DFT results

TaAsF [P3m1, trigonal] was studied in PBE+D3(BJ), where its cell volume V (3 atoms) equals 48.22 Å³.
Within GGA-PBEsol, Ta2RuCo2Ni3 intermetallic [Amm2, orthorhombic] is found to have a unit cell volume of 195.5 Å³ and a number of formula units Z of 2.
Within r2SCANh, Zn16AsSe15 [Cm, monoclinic] is found to have a unit cell volume (64 atoms) of 1456 Å³.
LaAu intermetallic [Pnma, orthorhombic] was studied in r²SCAN, where its unit cell volume (8 atoms) equals 220.5 Å³.
FeIr6Pd intermetallic [P4/mmm, tetragonal] was studied in MACE-MPA-0 (machine-learned potential), where its unit cell volume (Z = 1) equals 114.5 Å³ and its volume per atom equals 14.31 Å³.
BeCu2GeSe4 [Amm2, orthorhombic] was studied in optPBE-vdW, where its unit cell volume equals 342.1 Å³ and its number of formula units Z equals 2.
D019 trititanium aluminide was studied in MACE-MPA-0 (machine-learned potential), where its unit cell volume (Z = 2) equals 132.8 Å³.
SnZnO2 [P3m1] was studied in r²SCAN, where its unit cell volume (Z = 1) equals 64.64 Å³.
Ce6NbO12 (cerium niobium oxide) [R-3, rhombohedral] was studied in r2SCAN+U, where its unit cell volume (hexagonal axes) equals 869.8 Å³, its number of atoms in the cell equals 57 and its volume per atom equals 15.26 Å³.
Within r²SCAN, hafnium selenite [Pa-3, cubic] is found to have a cell volume V (36 atoms) of 634.3 Å³ and a volume per atom of 17.62 Å³.
Within rVV10, W2Pt2Se5Te3 [P3m1, trigonal] is found to have a unit-cell volume (12 atoms) of 290.5 Å³ and a volume per atom of 24.21 Å³.
Within MACE-MPA-0 (machine-learned potential), HfZr3C4 (hafnium zirconium carbide) [Cmmm, orthorhombic] is found to have a volume of the conventional unit cell (16 atoms) of 209.0 Å³.
Within r²SCAN, 3C-BaCrO3 is found to have a cell volume V (5 atoms) of 59.95 Å³.
lithium metasilicate [C2221, orthorhombic] was studied in r²SCAN, where its cell volume (Z = 4) equals 232.6 Å³.
In2AlGaO6 (indium aluminum gallium oxide) [R3, rhombohedral] was studied in rSCAN, where its volume of the unit cell (hexagonal axes) equals 317.4 Å³ and its number of atoms in the cell equals 30.
Within optB86b-vdW, Y2STe2 [Amm2, orthorhombic] is found to have a unit cell volume (10 atoms) of 334.2 Å³.
Within LDA, AlBNP [P-6m2, hexagonal] is found to have a unit-cell volume (Z = 1) of 49.48 Å³.
AlScO3 (aluminum scandium oxide) [Pm-3m, cubic] was studied in LDA, where its unit cell volume equals 45.86 Å³, its number of formula units Z equals 1 and its volume per atom equals 9.171 Å³.
RbClF2 [R-3m, rhombohedral] was studied in vdW-DF2, where its cell volume V (hexagonal axes, Z = 3) equals 324.8 Å³ and its volume per atom equals 27.07 Å³.
Within PET-OMAD-S (machine-learned potential), ferroelectric orthorhombic zirconium dioxide is found to have a unit cell volume (Z = 4) of 134.5 Å³.
PtAg5 intermetallic [P-6m2, hexagonal] was studied in LDA, where its volume of the unit cell equals 94.41 Å³ and its number of atoms in the cell equals 6.
TlAlPAs [Cm, monoclinic] was studied in GGA-PBEsol, where its cell volume V (Z = 4) equals 395.3 Å³.
Hf3TiN4 (hafnium titanium nitride) [R-3m, rhombohedral] was studied in optB88-vdW, where its cell volume V (hexagonal axes) equals 271.2 Å³ and its number of formula units Z equals 3.
Within PET-OMAD-S (machine-learned potential), GaInAl2N4 (gallium indium aluminum nitride) [P2/m, monoclinic] is found to have a unit-cell volume (8 atoms) of 77.53 Å³.